{"formula": "RbGeB3O7", "sg": "Pna21", "xc": "DFT-r2SCAN", "bulk modulus [GPa]": 34}
{"formula": "C₁₁H₁₀ClNO₂S", "sg": "P-1, triclinic", "xc": "r2SCAN+rVV10", "bulk modulus [GPa]": 12}
{"formula": "FrInSe2", "sg": "R-3m", "xc": "DFT-PBEsol", "bulk modulus [GPa]": 38}
{"formula": "YAl₂S₃", "sg": "P-3m1, trigonal", "xc": "DFT-PBEsol", "bulk modulus [GPa]": 83}
{"formula": "Ti3Cu2Al", "sg": "P4/mmm", "xc": "DFT-r2SCAN", "bulk modulus [GPa]": 128}
{"formula": "Ba₄Al₅", "sg": "P6₃/mmc, hexagonal", "xc": "DFT-r2SCAN", "bulk modulus [GPa]": 29}
{"formula": "Ba₇I₂Br₁₂", "sg": "P-6, hexagonal", "xc": "r2SCAN+rVV10", "bulk modulus [GPa]": 30}
{"formula": "LaAsP₄", "sg": "P2₁/m, monoclinic", "xc": "r2SCAN+rVV10", "bulk modulus [GPa]": 60}
{"formula": "PrFe₂Si₂", "sg": "I4/mmm, tetragonal", "xc": "DFT-r2SCAN", "bulk modulus [GPa]": 117}
{"formula": "AgGa₅Se₈", "sg": "C2, monoclinic", "xc": "DFT-r2SCAN", "bulk modulus [GPa]": 41}
{"formula": "LaOs4B4", "sg": "P42/n", "xc": "DFT-r2SCAN", "bulk modulus [GPa]": 267}
{"formula": "Pd₄GaAl₄", "sg": "R-3m, rhombohedral", "xc": "DFT-r2SCAN", "bulk modulus [GPa]": 149}
{"formula": "Hf2AgGa3", "sg": "Cm", "xc": "DFT-r2SCAN", "bulk modulus [GPa]": 126}
{"formula": "CoAlSi", "sg": "F-43m, cubic", "xc": "DFT-r2SCAN", "bulk modulus [GPa]": 160}
{"formula": "K2PtCl6-type K₂SiH₆", "xc": "DFT-r2SCAN", "bulk modulus [GPa]": 21}
{"formula": "Ni₄Ag₅Cu", "sg": "P4/mmm, tetragonal", "xc": "EAM (force field)", "bulk modulus [GPa]": 124}
{"formula": "Zr₃Mn₂Pt", "sg": "P4/mmm, tetragonal", "xc": "DFT-r2SCAN", "bulk modulus [GPa]": 92}
{"formula": "In₃Ga₂AsBi₄", "sg": "Imm2, orthorhombic", "xc": "PET-MAD-S 1.6 (machine-learned potential)", "bulk modulus [GPa]": 41}
{"formula": "AgCuGa₂TeS₃", "sg": "Cm, monoclinic", "xc": "DFT-PBEsol", "bulk modulus [GPa]": 69}
{"formula": "ZrPtRuZn", "sg": "F-43m, cubic", "xc": "DFT-PBEsol", "bulk modulus [GPa]": 202}
{"formula": "TiMoC₂", "sg": "P6₃/mmc, hexagonal", "xc": "DFT-PBEsol", "bulk modulus [GPa]": 324}
{"formula": "HfSe", "sg": "P4/nmm, tetragonal", "xc": "DFT-r2SCAN", "bulk modulus [GPa]": 57}
{"formula": "AgAlSeS", "sg": "Cc, monoclinic", "xc": "r2SCAN+rVV10", "bulk modulus [GPa]": 64}
{"formula": "GdCuAl4Ge2", "sg": "R-3m", "xc": "PET-OMat-S (machine-learned potential)", "bulk modulus [GPa]": 71}